Computed values

With PBEsol, we obtain for GaAlPSb [Pmm2, no. 25] (remark: doubtful: the gap is so narrow that the bands may be inverted) a conduction-band effective mass of 0.15 m0.

With PBEsol, we obtain for rock-salt AgBr [Fm-3m] a conduction-band effective mass of 0.18 m0. In the lab, it shows an electron mass of 0.288 m_e (rocksalt, polaron mass, cyclotron resonance).

With GLLB-SC, we obtain for GaF3 [R-3c] a conduction-band effective mass of 0.57 m0.

Calculations on GaInN2 [P-4m2, no. 115] with WC (remark: doubtful: the gap is so narrow that the bands may be inverted) yield a conduction-band effective mass of 0.04 m0.

Calculations on antifluorite Li2Te (+2.4% uniaxial strain along [111], other dimensions held) with PBEsol yield a conduction-band effective mass of 0.35 m0.

Calculations on CsLaS2 [R-3m, no. 166] with PBEsol yield a conduction-band effective mass of 0.55 m0.

With r²SCAN+rVV10, we obtain for Mn5Se4S [R-3m, no. 166] a conduction-band effective mass of 1.56 m0.

Calculations on YGaN2 [P-4m2, no. 115] with PBEsol yield a conduction-band effective mass of 0.22 m0.

With PBEsol, we obtain for Na3AgBr4 [Pm-3m, no. 221] a conduction-band effective mass of 0.25 m0.

With PBEsol, we obtain for Tl2SiF6 [Fm-3m, no. 225] a conduction-band effective mass of 0.53 m0.

Calculations on CaS [Fm-3m, no. 225] (on the lattice of SrS) with PBEsol yield a conduction-band effective mass of 0.47 m0.

Calculations on HfSeS [P3m1] with r²SCAN+D4 yield a conduction-band effective mass of 0.61 m0.

With vdW-DF-C09, we obtain for InP (+0.75% biaxial strain in the (001) plane) a conduction-band effective mass of 0.04 m0. Measurements on unstrained InP (F-43m) find an electron mass of 0.078 m_e (Γ valley).

Calculations on CaBe2As2 [P-3m1, no. 164] with r²SCAN+D3(BJ) yield a conduction-band effective mass of 0.39 m0.

With revPBE, we obtain for rocksalt SrSe (-2.4% uniaxial strain along [110]) (remark: doubtful) a conduction-band effective mass of 0.41 m0.

With r2SCAN, we obtain for AuScO2 [R-3m] a conduction-band effective mass of 0.64 m0.

Calculations on Pb2TiSnO6 [Fm-3m, no. 225] with MS2 yield a conduction-band effective mass of 0.28 m0.

Calculations on cubic BAs [F-43m] with PBEsol (remark: doubtful) yield a conduction-band effective mass of 0.29 m0.

With r2SCAN, we obtain for MoAsTe2 [P-3m1, no. 164] a conduction-band effective mass of 0.90 m0.

Calculations on ZrTi3O8 [Cm, no. 8] with GFN1-xTB (tight binding) (remark: doubtful) yield a conduction-band effective mass of 3.04 m0.

With LDA, we obtain for wurtzite CdSe [P63mc] (at 1 GPa) a conduction-band effective mass of 0.05 m0. As measured, CdSe (wurtzite, P63mc) at ambient pressure has an electron mass of 0.13 m_e (300 K).

With LAK, we obtain for CaBe2N2 [I4/mcm, no. 140] a conduction-band effective mass of 0.54 m0.

With r2SCAN, we obtain for GaAlP2 [P-4m2] (remark: doubtful) a conduction-band effective mass of 0.34 m0.

With r2SCAN, we obtain for SnGeO4 [Cmmm] a conduction-band effective mass of 0.22 m0.

With r2SCAN, we obtain for w-BN (at 7.5 GPa) a conduction-band effective mass of 0.40 m0.

With PBEsol, we obtain for GaAl2P2Sb [I-4m2, no. 119] a conduction-band effective mass of 0.36 m0.

With r²SCAN+rVV10, we obtain for Cs2GeCl6 [Fm-3m, no. 225] a conduction-band effective mass of 0.59 m0.

Calculations on cristobalite-type BPO4 [I-4] (+0.5% biaxial strain in the (001) plane) with optB86b-vdW yield a conduction-band effective mass of 0.58 m0.

Calculations on rock-salt PbSe [Fm-3m] (+4.5% uniaxial strain along [001], other dimensions held) with PBEsol (remark: doubtful: the gap is so narrow that the bands may be inverted) yield a conduction-band effective mass of 0.11 m0. Measurements on unstrained PbSe (NaCl type, Fm-3m) find an electron mass of 0.048 m_e (density-of-states, single valley).

With PBE, we obtain for SnSiO4 [I-4] a conduction-band effective mass of 0.60 m0.

Calculations on Tl2MgSe2 [P-4m2, no. 115] with r²SCAN+rVV10 yield a conduction-band effective mass of 0.30 m0.

With LDA, we obtain for Ca3NSb [Pm-3m, no. 221] (+1.6% uniaxial strain along [001], other dimensions held) (remark: doubtful: the gap is so narrow that the bands may be inverted) a conduction-band effective mass of 0.11 m0.